First-principles data

Compound & Symmetry & Theory & n-type doping limit (E_CBM − EF) [eV] & Lowest Fermi level attainable by p-type doping, referenced to the VBM [eV] \\
\hline
orthorhombic CaRaO2 & Pnma & the study of doping limits (r2SCAN, against HSE06's band edges) & -0.08 & 0.33 \\
cubic BeLiP & F-43m & the study of doping limits (r2SCAN, against HSE06's band edges) & 0.48 & 0.20 \\
monoclinic ZnAg2GeTe2S2 & C2 & the study of doping limits (r2SCAN, against HSE06's band edges) & 0.53 & -0.03 \\